MnLi (Pm-3m, cubic) by PET-OMat-S (machine-learned potential) => volume of the unit cell 29.18 Å³, number of formula units Z 1
Al5GaN6 (P4/mmm) by DFT-PBEsol => unit-cell volume 101.7 Å³, number of atoms in the cell 12, volume per atom 8.471 Å³
BiTe (R-3m) by PBE+D3(BJ) => volume of the unit cell (hexagonal axes) 192.1 Å³, number of atoms in the cell 6
Al4AsP3 (P-43m, cubic) by PBE+D3(BJ) => unit cell volume 166.5 Å³, number of atoms in the cell 8
SnGe (Cmc2_1, orthorhombic) by PET-OMAD-S (machine-learned potential) => cell volume V 219.5 Å³, number of atoms in the cell 8
Pt2NiCu3 (P-3m1, trigonal) by DFT-PBE => conventional cell volume 79.83 Å³, number of formula units Z 1
LuSeCl (Pmmn, orthorhombic) by r²SCAN+D4 => unit-cell volume 164.6 Å³, number of atoms in the cell 6
Y2TeI2 (R-3m, rhombohedral) by r²SCAN+rVV10 => cell volume V (hexagonal axes, 15 atoms) 510.0 Å³